Calculated properties

WSeS/MoxW1−xS2 (x = 0.5) bilayer | r²SCAN+rVV10 | interface binding energy 17.7 meV Å⁻² | interlayer separation 3.41 angstrom | interface dipole -0.0152 eV
C13H14ClN3O2 (P21, monoclinic) | r²SCAN + SOC | spin-orbit-induced spin splitting in the valence band 0.00 meV | spin splitting of the conduction band 1 meV
Ag4ZrSe4 (I-42m) | r²SCAN+rVV10 | ab-plane effective electron mass 0.33 m0 | c-axis electron effective mass 0.42 m0
ZrCoNiZn (F-43m, cubic), uniaxially strained by +0.5% along [111] | DFT-HSE06 | lowest zone-centre optic mode frequency (negative when imaginary) 163.0 cm^-1
Ag2BeSnSe4 (I-4, tetragonal) | r²SCAN+rVV10 | hull distance 15 meV atom⁻¹ | E_coh 3.50 eV/atom | ρ 5.68 g/cc | formation energy with SOC -0.432 eV/atom
SrAuSn4 (Cmcm, orthorhombic) | DFT-r2SCAN | interband imaginary permittivity ε″ at 0.5 eV 62 | interband imaginary permittivity ε″ at 0.75 eV 53 | interband imaginary permittivity ε″ at 1 eV 36 | interband imaginary permittivity ε″ at 1.25 eV 29 | interband imaginary permittivity ε″ at 1.5 eV 26 | interband imaginary permittivity ε″ at 2 eV 26
film of Pt(001) on rock salt-structured LiCl(001) | r²SCAN+rVV10 (remark: this method failed a lab check: a work of adhesion's change between two substrates) | work of separation 0.57 J/m² | work of adhesion W_ad (at most 2γ_metal) 0.57 J/m² | angle of contact 141 degrees
LaAs2 (Cc, monoclinic) | r²SCAN shifted to the HSE06 gap | calculated optical absorption onset relative to E_g 0.36 eV | energy at which direct absorption first reaches 10 per micrometre 1.65 eV | absorption coefficient at 589 nm from direct transitions 33 per μm | ideal solar cell efficiency for a 0.5 μm thick absorber with direct absorption only 22.9 %
RhAu2Zn8 (C2/m, monoclinic) | DFT-r2SCAN | 4d orbital population per Rh atom (occupied states) 8.9 | DOS-weighted average of E − E_F over occupied Rh 4d states -2.34 eV | 5d orbital population per Au atom (occupied states) 9.8 | DOS-weighted average of E − E_F over occupied Au 5d states -5.24 eV | 3d orbital population per Zn atom (occupied states) 10 | DOS-weighted average of E − E_F over occupied Zn 3d states -7.62 eV
Zn4TeSe3 (R3m, rhombohedral) | r²SCAN+rVV10 | m_e* 0.13 m0
ZrCoRhGa (F-43m, cubic) | DFT-r2SCAN | volume-specific absorption cross-section σ_abs/V of a small sphere in H₂O (400–700 nm) 9.5 μm²/μm³ | volume-specific absorption cross-section σ_abs/V of a small sphere in H₂O (700–1350 nm) 5.3 μm²/μm³
Zn(N3)2 (P21/c, monoclinic) | r²SCAN + SOC | spin-orbit-induced spin splitting in the valence band 0.00 meV | spin-splitting parameter α of the valence band 0.00 eV Å | spin splitting of the conduction band 0.00 meV | spin-splitting strength α in the conduction band 0.00 eV Å
ZnSnSb2(100) (I-42d)/CuFeO2(01-12) (R-3m) interface | r²SCAN+rVV10 | work of separation 0.35 J/m² | minimum interfacial distance 2.77 angstrom | interface dipole -0.50 eV
alpha-AlAsO4, chlorine-on-oxygen substitution (Cl(O)), 6c position, (x, y, z) = (0.12, 0.71, 0.79), growth chemical potentials minimizing the defect's E_form | r²SCAN with HSE06 band edges | formation energy E_f of the defect with charge +1 for a Fermi level at the top of the valence band -1.41 eV | formation energy E_f of the defect with charge 0 for a Fermi level at the top of the valence band 2.96 eV | formation energy E_f of the defect with charge -1 for a Fermi level at the top of the valence band 6.99 eV
ErHgSn (P63/mmc, hexagonal) | phonons alone in r²SCAN, at 300 K | electron mean free path λ at 300 K (r2SCAN) 17.0 nm
Ca4Se3 (R-3m, rhombohedral), (11-20) surface plane, 10.3 Å thick | DFT-PBEsol | work function 2.63 eV
chalcopyrite CuInTe2, temperature: 300, mass of: In, mass: 27.0 | Boltzmann equation in r²SCAN+rVV10, with In's mass set to 27 | r2SCAN Boltzmann-transport lattice thermal conductivity κ_lat at 300 K, averaged over x, y and z, with the mass of one element artificially changed 8.99 W/(m·K) | largest principal value of the r2SCAN BTE lattice thermal conductivity tensor at 300 K with the mass of one element artificially altered 9.15 W/(m·K) | lowest directional κ_L at 300 K (r2SCAN, phonon BTE, mass of one element altered) 8.67 W/(m·K) | κ_L,max/κ_L,min at 300 K (r²SCAN, BTE, mass of one element modified) 1.06 | orientationally averaged lattice thermal conductivity κ_l at 300 K with monoisotopic elements and mass substitution on one species (Peierls–Boltzmann equation, r2SCAN) 9.17 W/(m·K) | mean relative phonon linewidth at 300 K (BTE, r2SCAN, one element's mass changed) 1.22 %
Ca3Pd3Ga8 (C2/m) | DFT-r2SCAN | ΔE_f -0.63 eV/atom
Ca2ZnPuO6 (P21/c, monoclinic) | r²SCAN+U | hull distance 55 meV atom⁻¹ | ρ 6.36 g/cc
Nb7Si (I4/mmm, tetragonal) | MACE-MPA-0 (machine-learned potential) | elastic stiffness coefficient c44 24.18 GPa | ν_H 0.423 | polycrystalline P-wave velocity 5.362 km s⁻¹ | v_t (polycrystal) 1.956 km s⁻¹ | Θ_D (elastic) 255.3 K
ZrTe2(0001) (P-3m1) contact to La2O3(0001) (P-3m1) | r²SCAN+rVV10 with HSE06 band edges (remark: this method failed a lab check: a barrier's change between two metals on one substrate) | n-type barrier height 3.86 eV | p-type barrier height 1.41 eV
Heusler Ni2TaGa, (100) surface plane, top layer 2 Ni, then TaGa | DFT-r2SCAN | work function 4.70 eV
LiPr2(CN2)2F3 (C2/c, monoclinic) | DFT-r2SCAN | modulus of rigidity (G) 42.1 GPa | E 111 GPa | Poisson ratio (ν) 0.32 | ρ 4.78 g/cc | hydrostatic bulk modulus 97.7 GPa | universal anisotropy index A^U 0.69
SrMoN3 (P1), Si on N's site, site 1a at 0.65 0.38 0.68, in equilibrium with the phases into which the crystal would decompose | r²SCAN with HSE06 band edges | defect formation energy at mid-gap 3.31 eV